Calculated properties

Task: estimate the r²SCAN result for Ir2TaLi (Fm-3m).
Answer: nearest neighbours (Li–Ir) 2.65 Å and nearest neighbours (Ta–Ir) 2.65 Å

Task: estimate the r2SCAN+rVV10 result for Sr2OI2 (Ibam).
Answer: nearest neighbours (Sr–O) 2.37 Å and nearest neighbours (Sr–I) 3.39 Å

Task: estimate the r²SCAN result for Ga2Cu5Pd (Pbam).
Answer: nearest neighbours (Cu–Cu) 2.54 Å, nearest neighbours (Cu–Ga) 2.55 Å and nearest neighbours (Pd–Ga) 2.59 Å

Q: What does r²SCAN give for NaHg2O2Cl (P6222)?
A: The nearest neighbours (Hg–O) is 2.01 Å, the nearest neighbours (Na–O) is 2.31 Å and the nearest neighbours (Hg–Cl) is 3.15 Å.

Task: estimate the r²SCAN result for Pd5Zn2Sb (Fmm2).
Answer: nearest neighbours (Pd–Zn) 2.67 Å, nearest neighbours (Pd–Pd) 2.73 Å and nearest neighbours (Pd–Sb) 2.74 Å

Task: estimate the r²SCAN result for Li5NI2 (Immm).
Answer: nearest neighbours (Li–N) 1.91 Å and nearest neighbours (Li–I) 2.89 Å

Task: estimate the r²SCAN result for AlRu2Y6 (Immm).
Answer: nearest neighbours (Ru–Ru) 2.59 Å, nearest neighbours (Y–Ru) 2.73 Å, nearest neighbours (Ru–Al) 3.00 Å and nearest neighbours (Y–Al) 3.12 Å

Task: estimate the r²SCAN result for La4PdGa3 (Pmm2).
Answer: nearest neighbours (Pd–Ga) 2.66 Å, nearest neighbours (Ga–Ga) 2.67 Å, nearest neighbours (La–Pd) 3.01 Å and nearest neighbours (La–Ga) 3.16 Å

Q: What does r²SCAN give for NbCaO3 (Imma)?
A: The nearest neighbours (Nb–O) is 2.03 Å and the nearest neighbours (Ca–O) is 2.37 Å.

Task: estimate the r²SCAN result for Al3PtHf2 (R-3m).
Answer: nearest neighbours (Pt–Al) 2.59 Å and nearest neighbours (Hf–Al) 3.02 Å

Q: What does r²SCAN give for Sc3GeN (P4/mbm)?
A: The nearest neighbours (Sc–N) is 2.19 Å and the nearest neighbours (Sc–Ge) is 2.83 Å.

Q: What does r2SCAN+rVV10 give for RbLiAgBr3 (P21/m)?
A: The nearest neighbours (Li–Br) is 2.53 Å, the nearest neighbours (Ag–Br) is 2.76 Å and the nearest neighbours (Rb–Br) is 3.38 Å.